Computed values

Within HSE06, Si on In's site next to W on In's site in bixbyite In2O3 (Ia-3) is found to have a binding energy E_b (Fermi level at the host's own trapped hole's level, energy released on pairing) of -0.05 eV, a binding energy E_b (Fermi energy at mid-gap, energy released on pairing) of -0.05 eV, a binding energy E_b (Fermi energy at the conduction band edge, energy released on pairing) of -0.05 eV and a binding energy E_b (neutral pair from neutral constituents, energy released on pairing) of -0.05 eV. A complex of Al replacing Zn and Ga replacing Zn in ZnO (zinc oxide) was studied in HSE06, where its binding energy E_b ((Al_{Zn}-Ga_{Zn})^{2+} from Al_{Zn}^{+} + Ga_{Zn}^{+}, energy released on pairing) equals -0.59 eV. Ga on Zn's site next to a vacancy of In in InGaZnO4 (P2/m) (an ordered alloy) was studied in r2SCAN (remark: Ga_Zn–v_In can rearrange into a lower defect), where its binding energy E_b ((Ga_{Zn}-V_{In})^{-} from Ga_{Zn}^{+} + V_{In}^{2-}, energy released on pairing) equals 0.71 eV and its binding energy E_b ((Ga_{Zn}-V_{In})^{2-} from Ga_{Zn}^{+} + V_{In}^{3-}, energy released on pairing) equals 0.97 eV. Within r2SCAN, a complex of C replacing O and Nb replacing Zr in monoclinic zirconium dioxide is found to have a binding energy E_b ((C_{O}-Nb_{Zr})^{3+} from C_{O}^{2+} + Nb_{Zr}^{+}, energy released on pairing) of 0.30 eV, a binding energy E_b ((C_{O}-Nb_{Zr})^{-} from C_{O}^{2-} + Nb_{Zr}^{+}, energy released on pairing) of 1.35 eV and a binding energy E_b ((C_{O}-Nb_{Zr})^{2-} from C_{O}^{2-} + Nb_{Zr}^{0}, energy released on pairing) of 0.45 eV. A complex of F replacing O and In replacing Ga in β-gallium(III) oxide (C2/m) was studied in HSE06, where its binding energy E_b (Fermi level at the host's own trapped hole's level, energy released on pairing) equals 0.00 eV, its binding energy E_b (Fermi energy at mid-gap, energy released on pairing) equals 0.00 eV, its binding energy E_b (Fermi energy at the conduction band edge, energy released on pairing) equals 0.00 eV and its binding energy E_b (neutral pair from neutral constituents, energy released on pairing) equals 0.00 eV. Within HSE06, a complex of a substitutional Al impurity and a Cr interstitial defect in Si (silicon) is found to have a binding energy E_b ((Al_{Si}-Cr_{i})^{+} from Al_{Si}^{-} + Cr_{i}^{+} + h⁺, energy released on pairing) of 0.90 eV and a binding energy E_b ((Al_{Si}-Cr_{i})^{0} from Al_{Si}^{-} + Cr_{i}^{+}, energy released on pairing) of 0.63 eV. Within HSE06, B on Al's site next to Mg on Al's site in wurtzite AlN (P63mc) is found to have a binding energy E_b (Fermi energy at the valence band edge, energy released on pairing) of 0.50 eV, a binding energy E_b (Fermi energy at mid-gap, energy released on pairing) of 0.12 eV, a binding energy E_b (Fermi energy at the conduction band edge, energy released on pairing) of 0.12 eV and a binding energy E_b (neutral pair from neutral constituents, energy released on pairing) of 0.81 eV. La on Hf's site next to La on Hf's site in monoclinic HfO2 (P21/c) was studied in HSE06 (remark: the host may rearrange around La_Hf–La_Hf(0)), where its binding energy E_b ((La_{Hf}-La_{Hf})^{0} from La_{Hf}^{0} + La_{Hf}^{0}, energy released on pairing) equals 0.83 eV. A complex of La replacing Zr and Y replacing Hf in ordered Hf0.5Zr0.5O2 (Pc) (an ordered alloy) was studied in r2SCAN (remark: the host may rearrange around La_Zr–Y_Hf(+2); the host may rearrange around La_Zr(+1); the host may rearrange around Y_Hf(+1)), where its binding energy E_b ((La_{Zr}-Y_{Hf})^{2+} from La_{Zr}^{+} + Y_{Hf}^{+}, energy released on pairing) equals 0.40 eV. A complex of a single vacancy and an O interstitial defect in Ge (germanium) was studied in r2SCAN, where its binding energy E_b ((V_{Ge}-O_{i})^{0} from V_{Ge}^{0} + O_{i}^{0}, energy released on pairing) equals 1.21 eV, its binding energy E_b ((V_{Ge}-O_{i})^{-} from V_{Ge}^{-} + O_{i}^{0}, energy released on pairing) equals 1.19 eV and its binding energy E_b ((V_{Ge}-O_{i})^{2-} from V_{Ge}^{2-} + O_{i}^{0}, energy released on pairing) equals 1.03 eV. Within HSE06, a complex of N replacing O and Si replacing Sc in cubic scandia (Ia-3) (remark: N_O–Si_Sc(+6) may not be converged; the host may rearrange around N_O–Si_Sc(+6)) is found to have a binding energy E_b ((N_{O}-Si_{Sc})^{6+} from N_{O}^{4+} + Si_{Sc}^{+} + h⁺, energy released on pairing) of 0.98 eV. A complex of Ge replacing Si and O replacing N in beta-silicon nitride (P6_3/m) was studied in r2SCAN (remark: the host may rearrange around O_N(-1)), where its binding energy E_b ((Ge_{Si}-O_{N})^{-} from Ge_{Si}^{0} + O_{N}^{-}, energy released on pairing) equals 2.13 eV. A complex of F replacing O and a H interstitial defect in sinoite (disilicon dinitride oxide) was studied in HSE06 (remark: the host may rearrange around F_O–H_i(0); the host may rearrange around F_O(0)), where its binding energy E_b (neutral pair from neutral constituents, energy released on pairing) equals 4.15 eV. Within PBE0, a complex of Be replacing B and a N antisite on the B site in h-boron nitride is found to have a binding energy E_b ((Be_{B}-N_{B})^{+} from Be_{B}^{0} + N_{B}^{+}, energy released on pairing) of 2.37 eV, a binding energy E_b ((Be_{B}-N_{B})^{0} from Be_{B}^{-} + N_{B}^{+}, energy released on pairing) of 1.54 eV and a binding energy E_b ((Be_{B}-N_{B})^{-} from Be_{B}^{-} + N_{B}^{0}, energy released on pairing) of 0.24 eV. A complex of I replacing Te and a Cd monovacancy in CdTe (cadmium telluride) was studied in HSE06, where its binding energy E_b (Fermi energy at the valence band edge, energy released on pairing) equals 0.49 eV, its binding energy E_b (Fermi energy at mid-gap, energy released on pairing) equals 0.95 eV, its binding energy E_b (Fermi energy at the conduction band edge, energy released on pairing) equals 0.95 eV and its binding energy E_b (neutral pair from neutral constituents, energy released on pairing) equals 1.57 eV. Within r2SCAN, a complex of F replacing O and an O monovacancy in MgO (magnesium oxide) is found to have a binding energy E_b ((F_{O}-V_{O})^{3+} from F_{O}^{+} + V_{O}^{2+}, energy released on pairing) of -0.85 eV, a binding energy E_b ((F_{O}-V_{O})^{2+} from F_{O}^{+} + V_{O}^{+}, energy released on pairing) of -0.44 eV and a binding energy E_b ((F_{O}-V_{O})^{+} from F_{O}^{+} + V_{O}^{0}, energy released on pairing) of 0.04 eV. A complex of Li replacing Ga and a Li interstitial defect in GaN (gallium nitride) was studied in HSE06, where its binding energy E_b (Fermi energy at the valence band edge, energy released on pairing) equals 0.76 eV, its binding energy E_b (Fermi energy at mid-gap, energy released on pairing) equals 1.76 eV, its binding energy E_b (Fermi energy at the conduction band edge, energy released on pairing) equals 1.76 eV and its binding energy E_b (neutral pair from neutral constituents, energy released on pairing) equals 3.78 eV. Within HSE06, a complex of Ca replacing Al and a Cu interstitial defect in α-aluminum oxide (remark: Ca_Al–Cu_i(+3) may not be converged) is found to have a binding energy E_b (Fermi energy at the valence band edge, energy released on pairing) of -0.23 eV. Within r2SCAN, a complex of N replacing O and N replacing O in rutile tin dioxide (P4_2/mnm) is found to have a binding energy E_b ((N_{O}-N_{O})^{3+} from N_{O}^{0} + N_{O}^{3+}, energy released on pairing) of 3.38 eV, a binding energy E_b ((N_{O}-N_{O})^{2+} from N_{O}^{0} + N_{O}^{2+}, energy released on pairing) of 2.57 eV, a binding energy E_b ((N_{O}-N_{O})^{0} from N_{O}^{0} + N_{O}^{0}, energy released on pairing) of -0.01 eV, a binding energy E_b ((N_{O}-N_{O})^{-} from N_{O}^{-} + N_{O}^{0}, energy released on pairing) of 0.12 eV and a binding energy E_b ((N_{O}-N_{O})^{2-} from N_{O}^{-} + N_{O}^{-}, energy released on pairing) of -0.24 eV. Within HSE06, a complex of Ga replacing Si and S replacing O in α-quartz silica is found to have a binding energy E_b ((Ga_{Si}-S_{O})^{2+} from Ga_{Si}^{+} + S_{O}^{+}, energy released on pairing) of 4.00 eV, a binding energy E_b ((Ga_{Si}-S_{O})^{+} from Ga_{Si}^{0} + S_{O}^{+}, energy released on pairing) of 2.80 eV, a binding energy E_b ((Ga_{Si}-S_{O})^{0} from Ga_{Si}^{-} + S_{O}^{+}, energy released on pairing) of 2.03 eV and a binding energy E_b ((Ga_{Si}-S_{O})^{-} from Ga_{Si}^{-} + S_{O}^{0}, energy released on pairing) of 0.72 eV. Within HSE06, interstitial H next to interstitial H in zinc-blende ZnSe (F-43m) is found to have a binding energy E_b (Fermi energy at the valence band edge, energy released on pairing) of -0.40 eV, a binding energy E_b (Fermi energy at mid-gap, energy released on pairing) of 1.67 eV, a binding energy E_b (Fermi energy at the conduction band edge, energy released on pairing) of 1.28 eV and a binding energy E_b (neutral pair from neutral constituents, energy released on pairing) of 3.71 eV. Within HSE06, a complex of Sb replacing Si and a Si monovacancy in zinc-blende Si0.5Ge0.5 (an ordered alloy) (remark: Sb_Si–v_Si(-2) can rearrange into a lower defect; Sb_Si–v_Si can rearrange into a lower defect) is found to have a binding energy E_b (Fermi energy at the conduction band edge, energy released on pairing) of 1.10 eV. A complex of a native F interstitial and a native F interstitial in fluorite calcium fluoride was studied in r2SCAN (remark: the host may rearrange around F_i(+1)), where its binding energy E_b ((F_{i}-F_{i})^{+} from F_{i}^{0} + F_{i}^{+}, energy released on pairing) equals 0.36 eV. Within HSE06, Ge on Y's site next to Hf on Y's site in cubic Y2O3 (Ia-3) (remark: some electrons of Ge_Y(-2) may be the host's own) is found to have a binding energy E_b ((Ge_{Y}-Hf_{Y})^{-} from Ge_{Y}^{2-} + Hf_{Y}^{+}, energy released on pairing) of 0.93 eV and a binding energy E_b ((Ge_{Y}-Hf_{Y})^{2-} from Ge_{Y}^{2-} + Hf_{Y}^{0}, energy released on pairing) of 1.04 eV. Within HSE06, Y on Ti's site next to Y on Ti's site in anatase TiO2 (I41/amd) (remark: the host may rearrange around Y_Ti–Y_Ti(+2); the host may rearrange around Y_Ti(+1)) is found to have a binding energy E_b (Fermi level at the host's own trapped hole's level, energy released on pairing) of 0.04 eV. Within HSE06, Cl on C's site next to interstitial N in 4H-SiC (P63mc) (remark: Cl_C–N_i(+2) is lower with its parts further apart; N_i can rearrange into a lower defect) is found to have a binding energy E_b ((Cl_{C}-N_{i})^{2+} from Cl_{C}^{2+} + N_{i}^{0}, energy released on pairing) of 1.12 eV. Within HSE06, a vacancy of S next to a vacancy of Zn in zinc-blende ZnS (F-43m) is found to have a binding energy E_b ((V_{S}-V_{Zn})^{0} from V_{S}^{2+} + V_{Zn}^{2-}, energy released on pairing) of 2.42 eV and a binding energy E_b ((V_{S}-V_{Zn})^{2-} from V_{S}^{0} + V_{Zn}^{2-}, energy released on pairing) of 1.00 eV. A complex of F replacing O and P replacing Si in zircon-type hafnium silicate was studied in r2SCAN, where its binding energy E_b ((F_{O}-P_{Si})^{2+} from F_{O}^{+} + P_{Si}^{+}, energy released on pairing) equals -1.21 eV. A complex of a substitutional N impurity and a substitutional P impurity in diamond (carbon) was studied in HSE06, where its binding energy E_b ((N_{C}-P_{C})^{2+} from N_{C}^{+} + P_{C}^{+}, energy released on pairing) equals -0.74 eV, its binding energy E_b ((N_{C}-P_{C})^{+} from N_{C}^{0} + P_{C}^{+}, energy released on pairing) equals 0.63 eV and its binding energy E_b ((N_{C}-P_{C})^{0} from N_{C}^{-} + P_{C}^{+}, energy released on pairing) equals 2.23 eV.